Computed values

DFT (r2SCAN) gives La3Zn2Ga (Cmmm) a states at the Fermi level of 1.14 per eV per atom.

r²SCAN+rVV10 predicts that marcasite-type NiSb$_{2}$ (010)/cubic Ge (111), lattice match 4 has a shortest distance across of 2.52 Å and an interface dipole of -0.302 eV.

r²SCAN with hybrid band edges gives the amorphous Ta$_{0.8}$B$_{0.2}$O$_{2.3}$/GaN insulator-semiconductor interface (remark: a learned potential made the glass) a hole barrier of 1.215 eV.

DFT (r2SCAN) predicts that Nb$_{13}$O$_{33}$ (C2) has a largest atomic moment of 0.11 μB, a magnetisation of 0.02 T, a size of the spin polarisation at Fermi level of 61 % and a lead of parallel spins over the best other order of 4 meV per magnetic atom.